Calculated properties

[DFT (PBE)] LaPbAlNbO6 (F-43m): unit cell volume (40 atoms) = 493.0 Å³, volume per atom = 12.33 Å³
[r2SCAN+rVV10] YScSnSe4 (R3m, #160): unit cell volume (hexagonal axes, 21 atoms) = 559.2 Å³
[DFT (PBEsol)] AlPtCu2 (P2/m): unit cell volume (4 atoms) = 51.86 Å³
[r2SCAN meta-GGA] Sr2CuRuO6 (I4/m): unit cell volume = 241.2 Å³, number of formula units Z = 2
[HSEsol] BeGaBS4 (P1): unit cell volume = 147.2 Å³, number of formula units Z = 1, volume per atom = 21.03 Å³
[r2SCAN meta-GGA] InGa2B2As5 (Imm2, #44): unit cell volume = 393.6 Å³, number of atoms in the cell = 20
[r2SCAN meta-GGA] Ti4NbGa3 (I4/mcm, #140): unit cell volume = 524.9 Å³, number of formula units Z = 4
[r2SCAN meta-GGA] MoNiB (Pnma, #62): unit cell volume = 122.4 Å³, number of formula units Z = 4, volume per atom = 10.20 Å³
[PET-OMAD-S (machine-learned potential)] Cs3BrI2 (C2/m, #12): unit cell volume = 1036 Å³, number of formula units Z = 4
[DFT (PBEsol)] CsBrF2 (P63/mmc): unit cell volume (8 atoms) = 245.4 Å³
[r2SCAN meta-GGA] Mn5Ge3 (P63/mcm): unit cell volume (16 atoms) = 224.0 Å³
[r2SCAN meta-GGA] Sc3GaN4 (Pmmm, #47): unit cell volume = 87.48 Å³, number of atoms in the cell = 8